DFT results

orthorhombic Zn2Ir3Ti (space group Cmmm)
functional: DFT (r2SCAN)
Drude plasma energy ħΩ_p: 4.68 eV
rms electron group velocity at EF: 8.03 ×10⁵ m/s
ρ·λ: 18.5 ×10⁻¹⁶ Ω m²
minimum plasma energy ħω_p: 4.34 eV
largest principal plasma frequency: 5.03 eV
ρλ product along the best axis: 16.3 ×10⁻¹⁶ Ω m²